First-principles data

formula, space group, method, remark, magnetic moment [μB per formula unit]
FePd2Au, R-3m, PBEsol+SOC, another spin order may be lower, 3.57
RuRhCr2P4, Pm, r2SCAN, not the ground state; doubtful: it relaxed to a cell whose proportions differ from the given one's by over 8%, 4.48
Mo5PtLi12O24, P1, HSE06, -, 0.00
2H-vanadium diselenide, -, PBE+D3(BJ), other calculations of this phase find no net moment, 0.85
Au2RuHo6, P-62m, r2SCAN, 4f moments left out, 0.00
BaY2Se4O12, P-1, r2SCANh, -, 0.00
RhCoCa3O6, R-3c, r2SCAN, -, 4.00
NiSrC2O6, R-3m, r2SCAN, -, 0.00
CoNi2Li, P4/mmm, MS1, another spin order may be lower, 3.03
Co2IrNi, F222, LDA, another spin order may be lower, 3.50
Tc7V, P-6m2, r2SCAN, -, 1.06
Zn2PtCo, P4/mmm, r2SCAN, -, 0.00